Computed values

## C₈H₁₄O₆Te₂ in P1̄, no. 2
OFR2 results
calculated lowest direct bandgap: 3.658 eV

## O1 Pa1 Te1 in P4/nmm, no. 129
r2SCAN+rVV10 results
interband contribution to ε2 at 3 eV: 10
interband contribution to ε2 at 5 eV: 4.2

## Sc2 Te1 in I4/mmm, no. 139, +1.5% isotropic strain within the (001) plane
HSE06 results
calculated energy band gap: 0.00 eV

## Cd2 O8 Zr3 in C2/m, no. 12, uniaxial [001] strain of -2.4%
BLYP results
calculated lowest direct bandgap: 3.604 eV

## Ag1 Pd7 in Fm3̄m, no. 225, neutral Ag vacancy (V_Ag), Ag-rich environment, 32 atoms per supercell
PBEsol results
remark: doubtful
defect formation energy: 1.32 eV

## SrTiO₃(100)/SrBi₂Ta₂O₉(100) junction
r2SCAN+rVV10 with HSE06 band edges results
valence-band edge of SrTiO₃ above that of SrBi₂Ta₂O₉: 0.12 eV
conduction-band edge of SrTiO₃ above that of SrBi₂Ta₂O₉: -0.28 eV

## ZnRhF5 in C2/c, S on F's site, site 4e at 0 0.12 0.25
r2SCAN with HSE06 band edges results
transition level ε(+/0) measured from the VBM: 1.08 eV
donor ionization energy (+/0): 2.15 eV
acceptor ionization energy (0/-): 2.15 eV
transition level ε(0/-) measured down from the CBM: 1.08 eV

## Al4 B2 Co1 O10 in P2₁/c, no. 14, calculated at 300 K
r2SCAN+U results
κL along a in a single 100 nm grain: 7.0 W m-1 K-1
κL ∥ b (within one 100 nm grain): 9.1 W m-1 K-1
κL along c in a single 100 nm grain: 7.0 W m-1 K-1

## H5 K1 Rb4 in R3̄m, no. 166
vdW-DF2 results
remark: doubtful: it includes the strain energy of another functional's geometry
ΔHf: -0.34 eV/atom

## La3Ag9Zn2 in Immm
r²SCAN results
ΔHf: -0.23 eV/atom

## C₇H₇IN₂S in P1̄, no. 2, under 2 GPa pressure
r2SCAN+D3(BJ) results
volume: 10.9 Å³ per atom

## Ca1 Sn1 Te2 in R3̄m, no. 166
PBEsol results
CBM effective mass: 0.18 m_0

## Cu3 Ni1 Y3 in C2/m, no. 12
r²SCAN results
g(EF): 0.60 per eV per atom

## P2 Y3 in R3̄m, no. 166
r²SCAN results
DOS within ~0.2 eV of EF: 0.700 states/eV per atom

## C₁₄H₁₆CdCl₄N₂ in P2₁/c, no. 14
r2SCAN+rVV10 shifted to the HSE06 gap results
static refractive index n(0): 1.81
high-frequency dielectric constant: 3.29
optical constant n at 589 nm: 1.90
birefringence Δn at long wavelengths: 0.346
optical birefringence at 589 nm: 0.491
constringence: 10

## Ca2 O4 Zr1 in Pbam, no. 55, Zr self-interstitial (Zrᵢ)
HSE06 results
remark: further charges may be stable
transition level ε(2+/+) measured from the VBM: 4.41 eV
transition level ε(2+/+) measured down from the CBM: 1.05 eV